Computed values

Crystal  Symmetry  Case  Theory  Result
Ga3La4Si  Pmm2, orthorhombic  -  DFT (r2SCAN)  μ_0M_s 0.072 T; spin polarization P at the Fermi energy 45 %
PdSbSe  P213  -  DFT (r2SCAN)  superconducting gap parameter Δ 0.062 meV; London penetration depth λ_L 81 nm; coherence length 850 nm; phonon-enhanced Sommerfeld coefficient 5.5 mJ/(K² mol of formula units); N(E_F) for both spins 0.54 per eV per atom; plasma frequency 2.9 eV
Br8Cs6Zn  R-3, rhombohedral  -  hybrid DFT (HSE06)  theoretical VBM–CBM gap 4.78 eV
Br5IRb2V  Imm2, orthorhombic  -  r2SCAN+U+rVV10  zz component of the V electric-field-gradient tensor in its principal axis system 8.28 ×10²¹ V/m²; EFG asymmetry parameter η at the V site 0.14; magnitude of e²qQ/h at the V site 10.4 MHz; highest ν_NQR(V) 2.23 MHz; zz component of the I electric-field-gradient tensor in its principal axis system 41.8 ×10²¹ V/m²; EFG asymmetry parameter η at the I site 0.16
CaMg2Rh  Pnma, orthorhombic  (1 0 0) surface plane, 2 Mg termination above Rh  DFT (r2SCAN)  vacuum work function 3.49 eV
CuGe2MnY  I-4m2, tetragonal  -  r2SCAN+SOC  μ_orb of Cu (spins ∥ c) 0.005 Bohr magnetons; orbital contribution to the Cu magnetic moment with spins oriented along the a axis 0.003 Bohr magnetons
Hf2MnPt  P4/mmm, tetragonal  -  DFT (r2SCAN)  mean atomic volume 16.8 A^3/atom
BiIn2Te4  P4/nnc, tetragonal  (1 0 0) surface plane, Te termination above Te and BiIn2  r2SCAN+rVV10  mean of the two principal surface stresses (tension positive) 0.1 N/m
AgAlF6Sr  P-31c, trigonal  -  hybrid DFT (HSE06)  theoretical smallest direct band-gap energy E_g,dir 5.08 eV; theoretical E_g (with SOC) 4.95 eV; theoretical minimum direct band gap with spin-orbit coupling 4.95 eV
C13H11NO4  P-1, triclinic  -  r2SCAN+rVV10  mean Bader effective charge Q_B of C 0.39 e; mean Bader effective charge Q_B of H 0.09 e; mean Bader effective charge Q_B of O -1.19 e; mean Bader effective charge Q_B of N -1.27 e
AuMgRbSe2  Cmme, orthorhombic  -  r2SCAN+rVV10  average QTAIM atomic volume of Rb 28.7 Å3; average QTAIM atomic volume of Mg 6.4 Å3; average QTAIM atomic volume of Au 28.2 Å3; average QTAIM atomic volume of Se 37.4 Å3
Sr3FeScO6  R-3c  -  r2SCAN+U  elastic tensor component C11 209 GPa; elastic tensor component C12 76.7 GPa; elastic tensor component C13 47.7 GPa; elastic tensor component C33 301 GPa; elastic tensor component C44 54.3 GPa; elastic tensor component C14 7.9 GPa